At the r2SCAN level, PrWN₃ (praseodymium tungsten nitride) (R3c, No. 161) (remark: 4f moments left out) shows a total magnetic moment of 0.00 μB per formula unit.
At the r2SCAN level, intermetallic Nb₃FeRu₂ (Cmmm, No. 65) shows a net magnetic moment of 0.00 μB per formula unit.
According to r²SCAN+D4, N2S3Cl2 (P21) has a net magnetisation of 0.00 μB per formula unit.
At the PBEsol+U level, Cr₂FeCoO₆ (chromium iron cobalt oxide) (R3, No. 146) (remark: another spin order may be lower) shows a total magnetic moment of 14.86 μB per formula unit.
According to r²SCAN+U, K₄Mn₃F₁₁ (potassium manganese fluoride) (P4mm, No. 99) has a total magnetic moment of 4.00 μB per formula unit.
According to r²SCAN+rVV10, Se₅S (C2, No. 5) has a total spin moment of 0.00 μB per formula unit.
At the r²SCAN+U+rVV10 level, BiNiO₅As (P1̄, No. 2) shows a total magnetization per formula unit of 0.00 μB.
At the r2SCAN level, intermetallic Co₈Ni₂₃Cu (P4/mmm, No. 123) shows a magnetic moment of 32.69 μB/formula unit.